Zr2As3PS12 (space group Pm)
functional: PBE
unit cell volume (Z = 1): 505.6 Å³

SnSi2 (space group P3m1)
functional: PBEsol
unit cell volume: 147.2 Å³
number of formula units Z: 2

Mg2Ir (space group I4/mmm)
functional: r2SCAN
unit cell volume: 99.06 Å³
number of formula units Z: 2

Ni3In2Te2 (space group R-3m)
functional: PBEsol
unit cell volume (hexagonal axes, Z = 3): 388.4 Å³
volume per atom: 18.49 Å³

In4Ga2Sb3As3 (space group P-4m2)
functional: GAM
unit cell volume: 389.5 Å³
number of formula units Z: 1

LiNbRhTl (space group F-43m)
functional: PET-MAD-S 1.6+D3(BJ) (machine-learned potential)
unit cell volume: 254.0 Å³
number of formula units Z: 4

MgFe2Pd9 (space group I4/mmm)
functional: r2SCAN
unit cell volume (Z = 4): 701.9 Å³
volume per atom: 14.62 Å³

HfZr (space group P-3m1)
functional: optB86b-vdW
unit cell volume: 89.45 Å³
number of formula units Z: 2